- Cs$_3$Li$_3$Bi$_2$ (space group R$\bar{3}$m): MACE-MPA-0 (machine-learned potential) atomic volume 42 Å³ per atom
- Ca2In3Ge2 (space group Cmmm): r2SCAN meta-GGA ħω_p (intraband, unscreened) 5.47 eV, minimum unscreened plasma energy over polarizations 4.92 eV, ħω of the lowest plasmon 12.30 eV, −ε$_1$/ε$_2$ at 633 nm 0.60, α$_s$ (opaque sample) 30 %, daylight transmission at 10 nm thickness 23 %